DFT results

At the LDA level, W3Co (Pm-3n) (on the lattice of V3Co) shows a net magnetization of 0.00 Bohr magnetons per atom.

According to r2SCANh, tetragonal Ca2 Cl3 Na1 Ni1 (P4/mmm, tetragonal) has a net magnetization of 0.00 Bohr magnetons per atom.

At the r²SCAN level, tetragonal Ga1 Lu1 O1 (P4$_2$/mmc, tetragonal) shows a net magnetization of 0.00 Bohr magnetons per atom.

According to r2SCAN+U+rVV10, triclinic FeH$_2$C$_8$O$_8$F$_{12}$ (P$\bar{1}$, triclinic) has a net magnetization of 0.13 Bohr magnetons per atom.

At the r2SCAN+U+rVV10 level, NiPdCl6 (P-31c) shows a net magnetization of 0.00 Bohr magnetons per atom.

According to N12, tetragonal Al3 Co2 Fe2 Si1 (P4/mmm, tetragonal) (P4/mmm ordered phase, 17% dissimilar pairs) (remark: doubtful) has a net magnetization of 0.02 Bohr magnetons per atom.

According to r²SCAN, cubic CmPd$_3$ (Pm$\bar{3}$m, cubic) (uniaxial strain ∥ [110]: -1.5%) has a net magnetization of 0.00 Bohr magnetons per atom.

At the vdW-DF3-opt2 level, monoclinic O8 W2 Zr1 (C2/c, monoclinic) shows a net magnetization of 0.00 Bohr magnetons per atom.

According to r²SCAN, Ta2MoRe (Fm-3m) has a net magnetization of 0.00 Bohr magnetons per atom.

At the r²SCAN level, tetragonal Mo2 N3 W1 (P4/mmm, tetragonal) shows a net magnetization of 0.00 Bohr magnetons per atom.

According to r²SCAN, monoclinic C2 N2 O2 Sr1 (Cc, monoclinic) has a net magnetization of 0.00 Bohr magnetons per atom.

At the r²SCAN level, trigonal As2 Cr1 Hf1 (P$\bar{3}$m1, trigonal) shows a net magnetization of 0.00 Bohr magnetons per atom.

According to r²SCAN, orthorhombic Cr1 Cu1 Se4 Sn1 (Imma, orthorhombic) has a net magnetization of 0.00 Bohr magnetons per atom.

According to r²SCAN, Ca2Pd3O8 (R-3m) has a net magnetization of 0.00 Bohr magnetons per atom.

At the r²SCAN level, o-Ni$_4$B$_3$ shows a net magnetization of 0.00 Bohr magnetons per atom.

At the r2SCAN+U level, tetragonal Mg4 O5 V1 (I4/mmm, tetragonal) shows a net magnetization of 0.00 Bohr magnetons per atom.

At the r2SCAN+rVV10 level, triclinic Ge1 S1 Si1 (P$\bar{1}$, triclinic) shows a net magnetization of 0.00 Bohr magnetons per atom.

According to r2SCAN+SOC, Mn2Pd3Au3 (Pmmm) has a net magnetization of 1.16 Bohr magnetons per atom.

At the r2SCAN+rVV10 level, monoclinic Te4 Ti1 Zr2 (C2/m, monoclinic) shows a net magnetization of 0.00 Bohr magnetons per atom.

At the r²SCAN level, monoclinic Ba2 Bi1 Gd1 O6 (C2/m, monoclinic) shows a net magnetization of 0.00 Bohr magnetons per atom.

According to r2SCAN+U, triclinic Bi1 Cr1 Ge1 O5 (P$\bar{1}$, triclinic) has a net magnetization of 0.00 Bohr magnetons per atom.

At the r2SCAN+rVV10 level, orthorhombic Co1 Mg1 Ni1 (Amm2, orthorhombic) shows a net magnetization of 0.66 Bohr magnetons per atom.

At the GGA-PBEsol level, hexagonal Al3 Ge1 Mn1 Si1 Y3 (P$\bar{6}$, hexagonal) (AFM, alternating (0001) planes) shows a net magnetization of 0.00 Bohr magnetons per atom.

According to GGA-PBEsol, trigonal Cl6 Cs1 Ni1 Rh1 (P$\bar{3}$1m, trigonal) (+3% shear, axes [11$\bar{2}$0] and [1$\bar{1}$00]) (remark: doubtful) has a net magnetization of 0.22 Bohr magnetons per atom.

At the r²SCAN level, orthorhombic Mg1 N1 Sr1 (Cmcm, orthorhombic) shows a net magnetization of 0.00 Bohr magnetons per atom.

At the r²SCAN level, CoRh5 (Pmmm) shows a net magnetization of 0.00 Bohr magnetons per atom.

According to r2SCAN+rVV10, NaPbLaTe3 (Imm2) has a net magnetization of 0.00 Bohr magnetons per atom.

At the r²SCAN level, orthorhombic Ir1 Pt1 Ti2 (Cmmm, orthorhombic) shows a net magnetization of 0.00 Bohr magnetons per atom.

At the r²SCAN level, monoclinic Co1 Ni2 (C2/m, monoclinic) shows a net magnetization of 1.09 Bohr magnetons per atom.

According to r2SCAN+U, orthorhombic Ag2 F7 Fe1 Ni1 (Imma, orthorhombic) has a net magnetization of 0.27 Bohr magnetons per atom. When it is measured, the saturation moment per atom is 0.191 μB (weberite type).

According to r²SCAN, La4FeAg (C2/c) has a net magnetization of 0.15 Bohr magnetons per atom.

At the r²SCAN level, half-Heusler ErPtBi ((001) plane strained biaxially by -2%) shows a net magnetization of 0.97 Bohr magnetons per atom.